N8Np3PaSr4 (R-3m)
functional: r2SCAN
formation energy per atom: -1.44 eV atom⁻¹

VMoSiGe (Pmm2)
functional: HSE06
remark: doubtful: it relaxed to a cell whose proportions differ from the given one's by over 8%
formation energy per atom: -0.17 eV atom⁻¹

C17H14N2O (P-1)
functional: r²SCAN+rVV10
formation energy per atom: -0.04 eV atom⁻¹

Ca3S8SnSr3 (R-3m)
functional: r²SCAN+rVV10
formation energy per atom: -2.13 eV atom⁻¹